L12 LuPd3; DFT (PBEsol); resistivity at 300 K: 10.3 μΩ cm